AgCo2 (space group P-3m1, no. 164) was studied in DFT (PBEsol), where its total magnetic moment per atom equals 1.09 μB/atom. Within r²SCAN with HSE06 band edges, La_i in La2SrO4 (space group Fd-3m, no. 227) (remark: further charges may be stable) is found to have an unpaired electron count at charge +3 of 0.00 and an unpaired electron count at charge +2 of 1. Pu2Li3Br8 (space group P-1, no. 2) was studied in r²SCAN+rVV10, where its total magnetic moment per atom equals 0.85 μB/atom. V2O3 (vanadium sesquioxide) (space group C2/c, no. 15) was studied in r²SCAN+U, where its energy above the ground-state hull equals 0.0 meV/atom and its density ρ equals 4.91 g cm⁻³. Measurements on V2O3 (R-3c) find a density of 4.87 g/cm³ (293 K). CaB2ZrO6 (space group R-3c) was studied in r²SCAN+rVV10, where its reciprocal of the direction-averaged inverse hole effective mass equals 2.256 m0. cubic perovskite potassium manganese fluoride (space group Pm-3m, no. 221) was studied in B3LYP (remark: in its own antiferromagnetic order), where its total magnetic moment per atom equals 0.00 μB/atom. Within r²SCAN+U+rVV10, a MoCoTeO6(013) slab (space group P21212, no. 18) (outermost layer a half-occupied layer of O, subsurface a half-occupied layer of Te, O (out of CoO2), a half-occupied layer of O, Mo, O, O, a half-occupied layer of O, CoO (out of CoO2), a half-occupied layer of Te, CoO2, a half-occupied layer of O and Mo) is found to have a surface relaxation Δz of the outer O atoms (relative to the slab center, outward positive) of -0.17 Å. ScYO2S (space group P21/m, no. 11) was studied in r2SCAN meta-GGA, where its S 3p orbital occupancy per atom equals 4.9 and its occupied S 3p band center relative to the valence band maximum equals -1.22 eV. Within r2SCAN meta-GGA, Tl2FePd3S6 (space group P-3m1) is found to have a valence-band hole effective mass within the ab plane of 4.1 m0 and a mh* (∥ c) of 5.4 m0. La2NF (space group R-3m, no. 166) was studied in r2SCAN meta-GGA, where its K0 equals 91 GPa. Within HSE06 hybrid DFT, BeB2O4 (space group P1) is found to have a calculated direct band gap of 9.79 eV. V_O in cubic zirconium tungstate (space group P213, no. 198) (on the 4a site, fractional coordinates 0.48, 0.48, 0.48) was studied in DD-RSH-CAM (remark: further charges may be stable), where its transition level ε(2+/1+) measured from the VBM equals 4.77 eV, its transition level ε(2+/1+) measured down from the CBM equals 2.43 eV, its transition level ε(1+/0) measured from the VBM equals 5.45 eV and its transition level ε(1+/0) measured down from the CBM equals 1.75 eV. Within OFR2, Au3Zr2Y (space group P4/mmm, no. 123) is found to have an enthalpy of formation of -0.61 eV per atom. ScCuCaTe3 (space group Cmcm, no. 63) was studied in r²SCAN+rVV10 shifted to the HSE06 gap, where its refractive index n (λ → ∞) equals 3.16, its electronic contribution to the dielectric constant equals 10.0, its refractive index at 589 nm equals 4.02, its Δn (long-wavelength limit) equals 0.134, its birefringence Δn at 589 nm equals 0.616 and its energy at which direct absorption first reaches 1 per micrometre equals 1.17 eV. Within r2SCAN meta-GGA, Mo5Ti2 (space group R-3m, no. 166) is found to have an abs. cross section per particle volume (small sphere in water, 400–700 nm) of 10 μm²/μm³ and an abs. cross section per particle volume (small sphere in water, 700–1350 nm) of 3.2 μm²/μm³. Within MACE-MPA-0 (machine-learned potential), ZrGeSiN4 (space group Imma, no. 74) is found to have a K0 of 209 GPa.